compound, symmetry, method, result
V2O5 (vanadium oxide), I4/mmm, PET-OMat-S (machine-learned potential), unit cell volume 224.2 Å³; number of atoms in the cell 14; volume per atom 16.02 Å³
stannite ZnCu2SiSe4, -, r²SCAN, unit cell volume (16 atoms) 337.9 Å³
Gd-Ga-Al compound GdGaAl3, I4mm, SevenNet-l3i5 (machine-learned potential), unit cell volume 196.6 Å³; number of atoms in the cell 10; volume per atom 19.66 Å³
HgInBiSe (mercury indium bismuth selenide), R3m, r²SCAN, unit cell volume (hexagonal axes) 413.2 Å³; number of formula units Z 3
Zr4AuCu, I422, SevenNet-l3i5 (machine-learned potential), unit cell volume 247.1 Å³; number of atoms in the cell 12; volume per atom 20.59 Å³
TaSi2C2Sn, P3m1, PET-OMat-S (machine-learned potential), unit cell volume (Z = 1) 86.56 Å³
hexagonal CrH, -, HSEsol, unit cell volume (4 atoms) 33.64 Å³
SeO2Br2, P4/mmm, PET-MAD-S 1.6 (machine-learned potential), unit cell volume (Z = 1) 108.7 Å³